First-principles data

r2SCAN predicts that Sr2PbMoO6 (space group R3) has a cell volume V (hexagonal axes) of 459.9 Å³ and a number of atoms in the cell of 30.
PBE predicts that In2GaAl2P5 (space group Cm) has a cell volume V of 458.2 Å³, a number of atoms in the cell of 20 and a volume per atom of 22.91 Å³.
r2SCAN predicts that SrRuO3 (space group R-3m) has a cell volume V (hexagonal axes) of 575.9 Å³ and a number of formula units Z of 9.
PBEsol gives Sc2Hf2Pd9Pt3 (space group C2/m) a volume of the conventional unit cell of 493.7 Å³ and a number of formula units Z of 2.
r2SCAN+rVV10 predicts that CdTe (space group Pnma) has a volume of the unit cell (24 atoms) of 853.4 Å³.
PBE predicts that HfSiO4 (space group F-43m) has a conventional cell volume of 570.4 Å³ and a number of atoms in the cell of 24.
r2SCAN+rVV10 predicts that orthorhombic La2Ti2O7 (space group Cmc21) has a volume of the unit cell of 551.3 Å³ and a number of atoms in the cell of 44.
PBEsol predicts that Nb2SeS (space group Pmm2) has a cell volume V of 65.27 Å³ and a number of formula units Z of 1.
r2SCAN gives LaPd2Sn (space group P2/m) a conventional cell volume of 179.0 Å³, a number of atoms in the cell of 8 and a volume per atom of 22.38 Å³.
r2SCAN+rVV10 predicts that Cd2TeS (space group I-42d) has a unit-cell volume of 470.9 Å³, a number of atoms in the cell of 16 and a volume per atom of 29.43 Å³.
PBE gives rock-salt ScN (space group Fm-3m) a conventional cell volume (8 atoms) of 91.50 Å³ and a volume per atom of 11.44 Å³.
PBEsol gives InNa3S2 (space group Pmmm) a conventional cell volume (Z = 1) of 164.0 Å³.
r2SCAN+rVV10 gives TbRhO3 (space group Pnma) a cell volume (20 atoms) of 227.0 Å³.
LDA predicts that Zn4Se3Te (space group Cm) has a unit cell volume of 364.0 Å³, a number of formula units Z of 2 and a volume per atom of 22.75 Å³.
r2SCAN+rVV10 predicts that Ba2HgO2Br2 (space group C2/m) has a unit cell volume (14 atoms) of 363.2 Å³ and a volume per atom of 25.94 Å³.
rev-vdW-DF2 gives K2EuGeSe5 (space group P21/c) a cell volume V (Z = 4) of 1032 Å³ and a volume per atom of 28.66 Å³.
PBE gives UB12 (space group Fm-3m) a unit cell volume of 412.9 Å³ and a number of atoms in the cell of 52.
r2SCAN gives AgCu5Sn2 (space group Pmm2) a unit-cell volume of 119.3 Å³ and a number of atoms in the cell of 8.
BEEF-vdW predicts that MgTaRh2 (space group Fm-3m) has a unit cell volume of 251.5 Å³ and a number of atoms in the cell of 16.
SevenNet-l3i5 (machine-learned potential) gives PtPd5GeSi2 (space group Amm2) a cell volume of 269.8 Å³ and a number of formula units Z of 2.
TPSSh predicts that GaAl5SbAs5 (space group P3m1) has a unit-cell volume (Z = 1) of 288.4 Å³.
PET-OMat-S (machine-learned potential) predicts that SiGeO4 (space group C2221) has a volume of the conventional unit cell of 368.1 Å³ and a number of formula units Z of 4.
PBEsol gives In2Ga4P2SbAs3 (space group P1) a conventional cell volume (12 atoms) of 292.8 Å³ and a volume per atom of 24.40 Å³.
PBE+D3(BJ) predicts that CaMgPBr (space group R3m) has a unit-cell volume (hexagonal axes, 12 atoms) of 285.1 Å³.
HSE12s predicts that Ta2Cu (space group I4/mmm) has a unit cell volume of 96.94 Å³ and a number of formula units Z of 2.
r2SCAN predicts that NaBe2AlO4 (space group R-3m) has a volume of the unit cell (hexagonal axes) of 195.6 Å³ and a number of atoms in the cell of 24.
PBEsol predicts that TiV4Pt5 (space group P4/mmm) has a unit-cell volume of 139.9 Å³ and a number of atoms in the cell of 10.
HSE06 gives MgZrRhAl (space group F-43m) a volume of the unit cell (Z = 4) of 263.3 Å³.
r2SCAN gives Hf2Pb (space group I4/mcm) a volume of the unit cell of 276.2 Å³ and a number of formula units Z of 4.
r2SCAN gives Sc3SiTe2 (space group C2/m) a unit cell volume of 574.3 Å³ and a number of formula units Z of 4.
r2SCAN gives Pt2ZnAl (space group Fm-3m) a cell volume of 228.2 Å³ and a number of atoms in the cell of 16.
GFN1-xTB (tight binding) predicts that SnSi4C5 (space group R3m) has a volume of the unit cell (hexagonal axes) of 349.7 Å³ and a number of atoms in the cell of 30.